Computed values

Al$_2$NP (P3m1, No. 156) by LDA → volume of the unit cell 58.58 Å³, number of atoms in the cell 4, volume per atom 14.65 Å³
Ti3Sn (Cmcm) by HISS → volume of the unit cell (Z = 4) 278.7 Å³
Mg4HfTiO8 (C2/m) by r2SCAN → conventional cell volume 313.8 Å³, number of formula units Z 2
MgHfPd2 (Fm-3m) by rSCAN → cell volume V (Z = 4) 270.1 Å³
thallous nitrate (TlNO$_3$) (R3m, No. 160) by SevenNet-0 (machine-learned potential) → unit-cell volume (hexagonal axes) 271.9 Å³, number of formula units Z 3
Pt3Al (Pm-3m) by PBEsol → cell volume 57.95 Å³, number of formula units Z 1, volume per atom 14.49 Å³
NbCd3 (Pm-3m) by MACE-MPA-0 (machine-learned potential) → conventional cell volume (Z = 1) 78.16 Å³
Cd$_2$SnGeAs$_4$ (I$\bar{4}$, No. 82) by r²SCAN+rVV10 → unit cell volume 422.9 Å³, number of formula units Z 2
B20 CoSi (P213) by PET-OMat-S (machine-learned potential) → volume of the unit cell (Z = 4) 86.88 Å³, volume per atom 10.86 Å³
barium calcium tungsten oxide (Ba$_2$CaWO$_6$) (I4/m, No. 87) by PBE → conventional cell volume 303.7 Å³, number of atoms in the cell 20, volume per atom 15.18 Å³
ordered In$_{0.75}$Al$_{0.25}$N (R3m, No. 160) by GFN1-xTB (tight binding) → unit cell volume (hexagonal axes, 24 atoms) 386.3 Å³
nickel monogermanide (NiGe) (P2$_1$3, No. 198) by MACE-MPA-0 (machine-learned potential) → cell volume 103.8 Å³, number of atoms in the cell 8
In2MgSSeTe2 (P1, no. 1) by LDA → volume of the conventional unit cell (7 atoms) 208.1 Å³
BaCaF4 (P4/mmm) by PBE → unit cell volume 102.9 Å³, number of atoms in the cell 6, volume per atom 17.16 Å³
ZrVWC$_2$ (R3m, No. 160) by PBEsol → unit cell volume (hexagonal axes) 180.0 Å³, number of formula units Z 3
Ga$_2$HfO$_5$ (Cmcm, No. 63) by r2SCAN → unit cell volume 383.7 Å³, number of atoms in the cell 32
Cs$_2$PbZn$_2$S$_4$ (C2/m, No. 12) by r2SCAN → cell volume (18 atoms) 502.0 Å³, volume per atom 27.89 Å³
Hg$_2$Zn$_3$Se$_4$Te (Imm2, No. 44) by Stillinger-Weber (force field) → unit cell volume 516.8 Å³, number of formula units Z 2, volume per atom 25.84 Å³
SbS (C2/m, No. 12) by optB86b-vdW → cell volume V (8 atoms) 209.4 Å³
stishovite (silicon dioxide) by PBEsol → volume of the unit cell (Z = 2) 47.13 Å³
TiMnSn$_4$ (P6$_2$22, No. 180) by r2SCAN → unit cell volume 392.8 Å³, number of formula units Z 3, volume per atom 21.82 Å³
ordered AlSe$_{0.75}$S$_{0.25}$ (P3m1, No. 156) by r²SCAN+D4 → conventional cell volume 194.2 Å³, number of atoms in the cell 8
RbNaV$_2$O$_6$ (C2/c, No. 15) by r2SCAN → cell volume 623.6 Å³, number of formula units Z 4
vanadium(IV) sulfide (VS$_2$) (P$\bar{3}$m1, No. 164) by r²SCAN+rVV10 → cell volume V (3 atoms) 51.26 Å³